Simulation summary

Formula, Symmetry, Method, Remark, Result
ScCu₉Al₂, #12, DFT (PBEsol), -, density of states within about 0.4 eV of the Fermi energy 0.467 states/eV per atom
VNi₇As₂, #139, DFT (r2SCAN), -, average Bader volume of V 9.3 Å3; average Bader volume of Ni 11.8 Å3; average Bader volume of As 15.6 Å3
Rb2Na2ThTe4, C2/m, r2SCAN+rVV10, -, shortest Na–Te distance 2.97 angstrom; shortest Th–Te distance 3.16 angstrom; shortest Rb–Te distance 3.67 angstrom
Sc₄Mg₃Bi, #12, DFT (r2SCAN), -, magnetization M 0.00 μB/atom
RaCdSiS₄, #40, r2SCAN+rVV10, without LO-TO splitting, maximum zone-center phonon frequency (no LO-TO splitting) 539 cm⁻¹
LiBaP, #194, r2SCAN+SOC, -, Seebeck tensor component S_aa at 900 K without doping -263 μV K⁻¹; Seebeck coefficient S_c of the undoped material at 900 K -93 μV K⁻¹
MgAg₂Au, #123, DFT (r2SCAN), -, Ag–Ag nearest-neighbor distance 2.86 angstrom; shortest Mg–Au distance 2.86 angstrom
NiCo₃O₈, #166, r2SCAN+U+rVV10, -, layer exfoliation energy 22.55 meV Å⁻²